orthorhombic InSc$_{3}$B$_{4}$ (Pmmm) was studied in r²SCAN, where its E$_{hull}$ equals 80 meV per atom, its cohesive energy of the solid equals 5.64 eV atom⁻¹, its DOS at E$_{F}$ equals 0.36 per eV per atom, its bare linear specific-heat coefficient γ$_{b}$ equals 6.88 mJ/(mol K²) and its D$_{calc}$ equals 4.72 g/cm³.

Within r²SCAN, Ba2Au3Ga4Si (P-4m2) is found to have an E$_{hull}$ of 38 meV per atom, a cohesive energy of the solid of 3.58 eV atom⁻¹, a DOS at E$_{F}$ of 0.51 per eV per atom, a bare linear specific-heat coefficient γ$_{b}$ of 12.1 mJ/(mol K²), a D$_{calc}$ of 8.66 g/cm³ and a formation energy with SOC of -0.561 eV atom⁻¹.

Within r²SCAN, tetragonal Ru$_{3}$CoCa$_{2}$Ge$_{4}$ (P$\bar{4}$m2) is found to have an E$_{hull}$ of 15 meV per atom, a cohesive energy of the solid of 4.83 eV atom⁻¹, a DOS at E$_{F}$ of 0.57 per eV per atom, a bare linear specific-heat coefficient γ$_{b}$ of 13.3 mJ/(mol K²) and a D$_{calc}$ of 6.92 g/cm³.

tetragonal PtLa$_{5}$Se$_{4}$ (I4/mmm) was studied in r2SCAN+rVV10, where its E$_{hull}$ equals 26 meV per atom, its cohesive energy of the solid equals 5.85 eV atom⁻¹, its DOS at E$_{F}$ equals 0.58 per eV per atom, its bare linear specific-heat coefficient γ$_{b}$ equals 13.7 mJ/(mol K²), its D$_{calc}$ equals 7.14 g/cm³ and its formation energy with SOC equals -2.032 eV atom⁻¹.

monoclinic CuIrY$_{2}$ (P2$_{1}$/m) was studied in r²SCAN, where its E$_{hull}$ equals 0.0 meV per atom, its cohesive energy of the solid equals 5.45 eV atom⁻¹, its DOS at E$_{F}$ equals 0.77 per eV per atom, its bare linear specific-heat coefficient γ$_{b}$ equals 7.28 mJ/(mol K²), its D$_{calc}$ equals 8.39 g/cm³ and its formation energy with SOC equals -0.627 eV atom⁻¹.

Within r²SCAN, RhPt3Cu (P21/m) is found to have an E$_{hull}$ of 89 meV per atom, a cohesive energy of the solid of 5.30 eV atom⁻¹, a DOS at E$_{F}$ of 1.23 per eV per atom, a bare linear specific-heat coefficient γ$_{b}$ of 14.45 mJ/(mol K²), a D$_{calc}$ of 17.33 g/cm³ and a formation energy with SOC of -0.023 eV atom⁻¹.

orthorhombic Sn$_{4}$Zn$_{4}$Sr$_{3}$ (Immm) was studied in r²SCAN, where its E$_{hull}$ equals 21 meV per atom, its cohesive energy of the solid equals 2.71 eV atom⁻¹, its DOS at E$_{F}$ equals 0.26 per eV per atom, its bare linear specific-heat coefficient γ$_{b}$ equals 6.8 mJ/(mol K²), its D$_{calc}$ equals 5.70 g/cm³ and its formation energy with SOC equals -0.501 eV atom⁻¹.

orthorhombic Ru$_{6}$V$_{5}$As (Immm) was studied in r²SCAN, where its E$_{hull}$ equals 45 meV per atom, its cohesive energy of the solid equals 5.65 eV atom⁻¹, its DOS at E$_{F}$ equals 0.63 per eV per atom, its bare linear specific-heat coefficient γ$_{b}$ equals 17.9 mJ/(mol K²) and its D$_{calc}$ equals 9.63 g/cm³.